Calculated properties

Formula  Symmetry  Method  Remark  ΔHf [eV atom⁻¹]
CoPtNiGa  P4/nmm  mBEEF  doubtful: it includes the strain energy of another functional's geometry  -0.31